First-principles data

SevenNet-0 (machine-learned potential) gives TiNbCu<sub>2</sub> (P-6m2) (remark: doubtful: the cell is unstable against strain in DFT) a single-crystal elastic constant C11 of 105.3 GPa, a single-crystal elastic constant C12 of 133.3 GPa, a single-crystal elastic constant C13 of 126.1 GPa, a single-crystal elastic constant C33 of 225.9 GPa and a single-crystal elastic constant C44 of 35.04 GPa.
PET-MAD-S 1.6+D3(BJ) (machine-learned potential) predicts that an isolated sheet of MgI<sub>2</sub> (two layers, parallel, I over I) has a bilayer binding energy of 0.127 J m⁻².